{"compound": "half-Heusler ScPtSb", "system": "element: Sb", "method": "PBEsol, harmonic", "ω_upper/ω_lower for the first phonon band gap (PBEsol, 1 if none)": 1.32, "PBEsol zero-point energy [meV/atom]": 29.8, "harmonic lattice entropy at 298 K from PBEsol phonons [J/(mol K)]": 103.5, "phonon band centre of the Sb sublattice (DFT-PBEsol) [1/cm]": 146, "PBEsol ⟨F⟩ of Sb [N/m]": 165, "single-axis r.m.s. vibration amplitude of antimony at 0 K calculated with the PBEsol functional [Å]": 0.0328}